DFT results

We ran r2SCAN+rVV10 on SnAs2Se2Te2 in R3m, #160 and found that its cell volume (hexagonal axes) is 556.2 Å³ and its number of atoms in the cell is 21.

When Ag4Al5 in P-1 is calculated with DFT-r2SCAN, the unit cell volume is 147.5 Å³ and the number of formula units Z is 1.